Calculated properties

According to r2SCAN + SOC, hole carriers in Ba6 Pt1 S5 (C2/m) (remark: The holes are so heavy that they may hop rather than move in bands, which the calculation assumes) has a peak τ-scaled power factor σS²/τ at 300 K of 8.6 ×10¹⁰ W/(m K² s), a peak τ-scaled power factor σS²/τ at 600 K of 6.9 ×10¹⁰ W/(m K² s) and a peak τ-scaled power factor σS²/τ at 900 K of 6.6 ×10¹⁰ W/(m K² s).

According to r²SCAN, Al2 Li1 N4 Nb1 (P2/m) has a net spin moment of 0.00 Bohr magnetons per atom.